First-principles data

Cd2SbI in No. 33 by r2SCAN+rVV10 → unit cell volume 591.4 Å³, number of atoms in the cell 16
ordered Ba0.5Sr0.5HfO3 in No. 123 by DFT-PBEsol → volume of the unit cell (10 atoms) 140.4 Å³
Pt2Mg3Sc3 in No. 189 by DFT-r2SCAN → volume of the conventional unit cell 163.4 Å³, number of atoms in the cell 8
KOH in No. 14 by HSEsol → unit cell volume (Z = 4) 157.6 Å³, volume per atom 13.13 Å³
cotunnite-type CaH2 in Pnma by PBEsol+D3 → conventional cell volume (12 atoms) 133.0 Å³
CsLa2AgSe4 in C2/m by r2SCAN+rVV10 → unit cell volume 1001 Å³, number of atoms in the cell 32
Pb2ZrNbO6 in R3m by DFT (LDA) → unit-cell volume (hexagonal axes) 404.5 Å³, number of formula units Z 3, volume per atom 13.48 Å³
ZnKSb in No. 194 by r2SCAN+rVV10 → unit-cell volume (Z = 2) 182.5 Å³, volume per atom 30.41 Å³
MgZrN2 in R-3m by vdW-DF-C09 → cell volume (hexagonal axes, Z = 3) 137.4 Å³
ordered Hf0.5Ti0.5Se2 in No. 65 by PET-OMat-S (machine-learned potential) → unit cell volume 296.6 Å³, number of atoms in the cell 12
AgCu2LiCl4 in No. 82 by DFT-HSE06 → cell volume V (16 atoms) 352.0 Å³, volume per atom 22.00 Å³
ScCaSe2 in No. 166 by DFT-PBEsol → unit cell volume (hexagonal axes) 263.7 Å³, number of formula units Z 3